Calculated properties

ThNF (R-3m)
functional: r2SCAN meta-GGA
volume of the conventional unit cell (hexagonal axes): 283.0 Å³
number of formula units Z: 6
volume per atom: 15.72 Å³